Computed values

Compound; Symmetry; Theory; Theoretical G0W0 band gap without excitonic effects [eV]
InZn₂SbO₆; No. 146; G₀W₀@r2SCAN, before the exciton; 3.53
AlSiCN; No. 156; G₀W₀@r2SCAN, before the exciton; 4.92
Hf₄LaBa₂TlO₁₂; No. 6; G₀W₀@r2SCAN, before the exciton; 5.08